PET-OMat-S (machine-learned potential) predicts that AlNiPSe (space group R3m) has a cell volume (hexagonal axes) of 238.1 Å³ and a number of formula units Z of 3.
PET-MAD-S 1.6 (machine-learned potential) predicts that δ1-MoN has a conventional cell volume (2 atoms) of 20.20 Å³ and a volume per atom of 10.10 Å³.
r²SCAN-L gives Zn₃PdBa (space group I4mm) a cell volume (Z = 2) of 219.1 Å³.
rVV10 predicts that V2GeC (space group P63/mmc) has a cell volume of 97.28 Å³ and a number of formula units Z of 2.